When a nearest-neighbor P_Si–V_O pair in hafnon (hafnium silicate) is calculated with HSE06, the metastable (0/-) CTL above the VBM is 5.65 eV, the metastable (0/-) CTL below the CBM is 1.59 eV, the metastable (-/2-) CTL above the VBM is 6.08 eV, the metastable (-/2-) CTL below the CBM is 1.16 eV, the metastable (2-/3-) CTL above the VBM is 5.69 eV and the metastable (2-/3-) CTL below the CBM is 1.55 eV.

We ran PBEsol+DMFT at 600 K with a fixed double counting on YPd3S4 (space group Pm-3n) and found that its relative DMFT spectral weight of the magnetic ions at the poorer gap edge (taken as 0 for no gap or a gap set by a wide band) is 0.00 %.

We ran SCAN on Ti5Ta4 (space group I4/mmm, no. 139) (remark: doubtful: it includes the strain energy of another functional's geometry) and found that its formation enthalpy is 0.1 eV per atom.

When TiTaSiC3 (space group P3m1, no. 156) is calculated with MACE-MPA-0 (machine-learned potential), the lowest zone-center optical phonon frequency (negative if imaginary) is 85.81 cm⁻¹.